- glassy 21.1Al2O3-38.2MgO-30.3SiO2-10.5Sc2O3 (mol%): HSE06 hybrid DFT (remark: a learned potential made the glass) calculated electronic gap counting tail states 5.270 eV